Computed values

1. La3 Os1 (Pnma): r²SCAN magnetic moment 0.00 μB/formula unit
2. Ni3CuSi4 (Pm): r²SCAN magnetic moment 0.00 μB/formula unit
3. Ba4 O12 Os3 (R-3m): r²SCAN (remark: the magnetic order is undecided) magnetic moment 0.00 μB/formula unit
4. Al3 Cu1 Y1 (I4mm): r²SCAN magnetic moment 0.00 μB/formula unit